First-principles data

At the r2SCAN+rVV10 level, Cs3La2CeSe6 (C2/m) shows a hull distance of 0.0 meV atom⁻¹, a crystal binding energy relative to isolated atoms of 4.68 eV atom⁻¹ and a ρ of 5.03 g/cm^3.
According to r²SCAN, La2Ag3Ga (Imm2) has a reflectivity for light of wavelength 450 nm of 47 %, a reflectivity for light of wavelength 550 nm of 56 %, a reflectivity for light of wavelength 633 nm of 57 % and a reflectivity for light of wavelength 650 nm of 58 %.
According to r2SCAN+U, CoMgF5 (Immm) has a largest spin magnetic moment in an atom-centered sphere of 3.13 μB.
According to PBEsol, MgTiSe3 (R-3) (remark: doubtful: the gap is so narrow that the bands may be inverted) has an average electron effective mass of 0.91 m0.
At the r²SCAN level, a (24-1) slab of WZn2O4 (C2/c) shows a surface energy σ of 0.38 J/m².
According to HSE06 with spin–orbit coupling, hole-type charge carriers in Ag2TeS3 (Cc) has a S at carrier concentration 1e+18 cm⁻³ and T = 600 K of 715 μV K⁻¹, a S at carrier concentration 1e+19 cm⁻³ and T = 600 K of 517 μV K⁻¹, a S at carrier concentration 1e+20 cm⁻³ and T = 600 K of 322 μV K⁻¹ and a S at carrier concentration 1e+21 cm⁻³ and T = 600 K of 146 μV K⁻¹.
According to r²SCAN, RbAgCeF6 (P312) has a modulus of rigidity of 5.3 GPa, a tensile modulus of 14.5 GPa, a transverse contraction ratio of 0.38, a ρ of 3.86 g/cm^3, a bulk modulus of elasticity of 17.7 GPa and a Ranganathan–Ostoja-Starzewski anisotropy index of 3.3.
At the r²SCAN level, HfMnBa2Te5 (Cmc2_1) shows an avg. spin mag. moment per Mn (own + induced) of 4.92 μB.
According to r²SCAN, RhFeTiGe (F-43m) has an interband ε_2 at 0.5 eV of 40, an interband ε_2 at 0.75 eV of 34, an interband ε_2 at 1 eV of 26, an interband ε_2 at 1.25 eV of 21, an interband ε_2 at 1.5 eV of 19 and an interband ε_2 at 2 eV of 19.
At the HSE06 level, Sn2VTiO8 (Immm) shows a max. Γ phonon freq. (computed cell) of 808.4 cm^-1 and a largest local spin magnetic moment μ_spin of 0.874 μB.
According to MACE-MPA-0 (machine-learned potential), a neutral H interstitial defect (H_i) in NiCoLa (P-6m2) (vs. pure elements, 24 atoms/cell) has an energy of formation of -0.53 eV.
At the r2SCAN+rVV10 level, La5Se4S (I4/mmm) shows a modulus of rigidity of 35.5 GPa, a tensile modulus of 92.5 GPa, a transverse contraction ratio of 0.30, a ρ of 6.29 g/cm^3, a bulk modulus of elasticity of 77.7 GPa and a Ranganathan–Ostoja-Starzewski anisotropy index of 3.5.